Computed values

antimony(III) oxide (Sb<sub>2</sub>O<sub>3</sub>) (space group P2<sub>1</sub>/m), under 4 GPa pressure; HSE06+BSE; BSE refractive index at 589 nm: 2.645 [experiment: Sb2O3 (valentinite) at ambient pressure: refractive index = 2.35 (at 589 nm, anisotropic crystal)]
KNa<sub>3</sub>Ag<sub>2</sub>As<sub>2</sub> (potassium sodium silver arsenide) (space group Pm); r²SCAN; electric field gradient V<sub>zz</sub> at K: -1.37 ×10²¹ V/m²; electric field gradient asymmetry η at the potassium nucleus: 0.18; K NQCC (absolute value): 2.00 MHz; highest nuclear quadrupole resonance frequency of potassium: 1.00 MHz; electric field gradient V<sub>zz</sub> at Ag: -19.9 ×10²¹ V/m²; electric field gradient asymmetry η at the silver nucleus: 0.34